{"compound": "V6KO15F", "space_group": "#38", "method": "PBE+U", "unit cell volume (46 atoms) [Å³]": 545.1}
{"compound": "Au2RbKCs2P2", "space_group": "#6", "method": "r2SCAN", "unit cell volume [Å³]": 260.8, "number of formula units Z": 1, "volume per atom [Å³]": 32.59}
{"compound": "A15 PtCr3", "method": "HISS", "remark": "doubtful: a missing or small moment may come from starting with too little spin, or none", "cell volume (Z = 2) [Å³]": 96.69, "volume per atom [Å³]": 12.09}
{"compound": "Mg3GeN", "space_group": "#221", "method": "PET-OMat-S (machine-learned potential)", "conventional cell volume (5 atoms) [Å³]": 78.06, "volume per atom [Å³]": 15.61}